We ran DFT-r2SCAN on the Nb-Co compound Nb5Co [Cmmm, no. 65] and found that its total magnetic moment is 0.00 μB/formula unit.